Calculated properties

Crystal	Space group	Functional	Result
Ni7Pt5	C2/m	r2SCAN meta-GGA	total magnetization 7.79 μB per formula unit
TaNSe	R-3m	r²SCAN+rVV10	total magnetic moment 0.00 μB/formula unit